## orthorhombic CrRb2O4 [Pnma]
r2SCAN+rVV10 results
ΔH_f: -2.19 eV/atom
experiment: formation enthalpy = -338 kcal/mol, or -2.094 eV/atom (298 K)

## AlAs
PET-OMAD-S+D3(BJ) (machine-learned potential) results
ΔH_f: -0.36 eV/atom
experiment: formation enthalpy = -120 kJ/mol

## ScSn3F9 [R-3]
r2SCAN+rVV10 results
lowest optical phonon frequency at Γ: 33 1/cm
max. Gamma-point phonon frequency (incl. LO/TO splitting): 572 1/cm
minimum principal static dielectric constant ε_s,min: 6.70

## TiBr2, sheet
DFT (LDA) results
remark: doubtful: the gap is so narrow that the bands may be inverted
m_h* (harmonic average over directions): 1.751 mₑ

## cubic ZnAgN [F-43m]
DFT-PBEsol results
density of states within about 0.2 eV of the Fermi energy: 0.226 states/eV per atom
average band velocity magnitude at E_F: 3.009 10⁵ m/s

## WS2 grown in a hydrogen ambient (10^−3 bar, 850 °C, anion share 0.8) with Nb at a doping level of 10^20.5 cm⁻³ and given a post-growth anneal at 775 °C
r2SCAN results
remark: hydrogen from H2 or its compound with the anion, whichever gives it the lower chemical potential
log10 of the hole concentration in cm⁻³: 20.50
decimal logarithm of the solubility in atoms per cubic centimetre: 20.71
μ − μ_sat: -0.137 eV

## AgGaTeS [Pmm2]
DFT-HSE06 results
calculated lowest direct bandgap: 0.42 eV

## CaC2-type LuC2 [I4/mmm]
DFT-r2SCAN results
ΔH_f: -0.31 eV/atom
experiment: formation enthalpy = -117 kJ/mol (298 K)